First-principles data

LuBiGeWO$_8$ [I$\bar{4}$, tetragonal] by r²SCAN -> mass per unit volume 8.73 g/cc, signed distance to the hull of all other phases (positive above) 23 meV/atom, cohesive energy per atom 5.79 eV atom⁻¹
RbAlH$_2$F$_2$ [P4/mmm, tetragonal] by HSE06 -> computed bandgap 5.72 eV
strontium metasilicate [Cm, monoclinic] by evGW0 from PBE -> evGW0 direct band gap 7.85 eV
ordered Sn$_{0.5}$Si$_{0.5}$O$_2$ [F$\bar{4}$3m, cubic] by PBEsol -> m$_e$* 0.49 m0